Simulation summary

Tl2Re3S6 (C2/c) was studied in r²SCAN, where its NN S–S separation equals 2.12 angstrom, its nearest-neighbour bond length d(Re–S) equals 2.39 angstrom and its nearest-neighbour bond length d(Tl–S) equals 3.03 angstrom.